Computed values

| Crystal | Space group | Case | Theory | Remark | Result |
|---|---|---|---|---|---|
| Ca2MgS3 | P-3m1 | at 300 K | DFT (r2SCAN) | - | frequency below which heat is carried (50%) 124 cm-1; frequency below which heat is carried (90%) 227 cm-1 |
| SnGeO4 | Cmmm | at 600 K | DFT (r2SCAN) | - | cubic forces at classical thermal displacements percent of harmonic 17; four phonon percent of heat carrying phonons scattering 7; tunnelling percent of conductivity 3 |
| Ca4Cd | I4/m | - | PET-OMAD-S (machine-learned potential) | without LO-TO splitting | highest zone-center phonon frequency 157 cm-1 |
| Cs3Sc3PaSe8 | R-3m | - | hybrid DFT (HSE06) | - | calculated band gap 1.6 eV |
| In3Se4 | R-3m | - | r2SCAN+rVV10 | - | barrier to sliding 1.63 meV/Å²; barrier to sliding, at the harder gap if there are two 1.63 meV/Å² |
| Ba2InF8 | C2/m | - | DFT (r2SCAN) | - | nearest neighbours (F–F) 1.94 Å; nearest neighbours (In–F) 2.04 Å; nearest neighbours (Ba–F) 2.65 Å |
| LiNbIrAl | P4/nmm | - | DFT (r2SCAN) | - | density of states within about 0.4 eV of the Fermi level 0.518 states/eV per atom; energy relative to the F-43m order 457.4 meV/atom |
| LaMgIrO6 | P312 | - | DFT (r2SCAN) | - | field gradient Vzz (La) -6.70 ×10²¹ V/m²; field gradient's asymmetry (La) 0.00; quadrupole coupling size (La) 33.3 MHz; highest NQR line (La) 7.15 MHz; field gradient Vzz (Mg) 0.28 ×10²¹ V/m²; field gradient's asymmetry (Mg) 0.00 |
| KNaPuF6 | P-31c | - | hybrid DFT (HSE06) | - | calculated band gap 4.0 eV |
| Ag2Ge2Sb2Se5S(001) surface | P2_1 | - | DFT (r2SCAN) | - | surface energy 0.2 J/m2 |
| Ta2Ru3Rh3 | Pmmm | - | DFT (r2SCAN) | - | permittivity at 633 nm (ε1) 8.3; permittivity at 633 nm (ε2) 29 |
| Ca5Al2Sb6 | Pbam | - | HSE06 + spin-orbit coupling | - | undoped conductivity over relaxation time (c, 300 K) 0.00015 ×10¹⁸ per Ω m s; undoped conductivity over relaxation time (c, 600 K) 0.084 ×10¹⁸ per Ω m s; undoped conductivity over relaxation time (c, 900 K) 0.81 ×10¹⁸ per Ω m s |
| GeS2F12 | Pnnm | - | r2SCAN+rVV10 | - | shear modulus 6 GPa; Young's modulus 16 GPa |
| PtCu2Zn5 | I4/mmm | - | DFT (r2SCAN) | - | permittivity at 633 nm (ε1) -12; permittivity at 633 nm (ε2) 9.7 |
| Ca3BN3 | P4/mmm | - | DFT (r2SCAN) | - | specific heat at 300 K 0.781 J/(g K) |
| melt-quenched amorphous HfOxNy (O:N = 61:39) | - | - | r2SCAN+rVV10 | a learned potential made the glass | electronic dielectric constant 5.69; static dielectric constant 26.0 |
| Ba2ScSe4 | I4/mmm | - | DFT (r2SCAN) | doubtful: the average over energy may be far from the value at the Fermi level itself, and can even change the other way | density of states within about 0.2 eV of the Fermi level 1.032 states/eV per atom |
| Rb2Ag2HfSe4 | C222 | - | r2SCAN+rVV10 | - | net magnetic moment 0.0 μB/atom |
| Tc2P3 | C2/m | n-type conduction | HSE06 + spin-orbit coupling | - | Seebeck coefficient at 900 K (doping 1e+18 per cm³) 5 μV/K; Seebeck coefficient at 900 K (doping 1e+19 per cm³) 5 μV/K; Seebeck coefficient at 900 K (doping 1e+20 per cm³) 4 μV/K; Seebeck coefficient at 900 K (doping 1e+21 per cm³) 2 μV/K |
| melt-quenched amorphous Zn0.47Si0.21Sn0.17W0.15O1.68 | - | - | r2SCAN+rVV10 | a learned potential made the glass | Cahill-Pohl minimum thermal conductivity at 300 K 0.88 W/(m K); Cahill-Pohl minimum thermal conductivity at high temperature 0.97 W/(m K); longitudinal speed of sound 4.57 km/s; transverse speed of sound 2.43 km/s |
| CaMgZn2Al2 | P-3m1 | - | GAM | doubtful: it relaxed to a cell whose proportions differ from the given one's by over 8% | density of states within about 0.2 eV of the Fermi level 0.469 states/eV per atom |
| La2PdZn2 | C2/m | - | DFT (r2SCAN) | - | interband ε2 (0.5 eV) 96; interband ε2 (0.75 eV) 60; interband ε2 (1 eV) 45; interband ε2 (1.25 eV) 35; interband ε2 (1.5 eV) 27; interband ε2 (2 eV) 16 |
| Sr2CuO2F | R-3m | - | PET-MAD-S 1.6+D3(BJ) (machine-learned potential) | - | volume 18 Å³/atom |
| Hg3As4O12Br2 | P-1 | - | r2SCAN+rVV10 | - | calculated band gap 1.1 eV |
| Li3Mg3In2 | R3m | - | DFT (r2SCAN) | - | plasma frequency 4.98 eV; rms Fermi velocity 9.50 ×10⁵ m/s; resistivity times mean free path 19.4 ×10⁻¹⁶ Ω m²; lowest plasma frequency 4.93 eV; highest plasma frequency 5.01 eV; resistivity times mean free path along best axis 19.0 ×10⁻¹⁶ Ω m² |
| LiCaTa2O6F | Imma | - | r2SCAN shifted to the HSE06 gap | - | refractive index at 589 nm (along a) 1.97; refractive index at 589 nm (along b) 2.02; refractive index at 589 nm (along c) 1.99 |
| Na2ZrSnSe4 | P2/m | - | hybrid DFT (HSE06) | - | calculated least direct gap 0.35 eV; calculated band gap with spin-orbit coupling 0.11 eV; calculated least direct gap with spin-orbit coupling 0.33 eV |
| Ba2Pd4SbAs3 | P-4m2 | - | DFT (r2SCAN) | - | formation energy -0.8 eV/atom |
| CrRu2 | C2/m | +1.2% biaxial strain in the (001) plane | DFT (r2SCAN) | - | lattice constant a 9.717 Å; lattice constant b 2.701 Å; lattice constant c 6.196 Å; density 10.74 g/cm³; mean distance to the nearest neighbour 2.557 Å; shortest distance from Ru to its first shell of neighbours 2.552 Å |
| NaCa2BiTi4O12 | Pm | - | r2SCANh | - | formation energy -3.1 eV/atom |
| MnRuRh4 | P4/mmm | - | DFT (r2SCAN) | - | shear modulus 150 GPa; Young's modulus 372 GPa; Poisson ratio 0.24; density 11.6 g/cm³; hydrostatic bulk modulus 243 GPa; universal anisotropy index 0.35 |
| AgZn2AlSe4 | I-42m | - | r2SCAN + spin-orbit coupling | - | undoped Seebeck coefficient with scattering by density of states (900 K) -874 μV/K |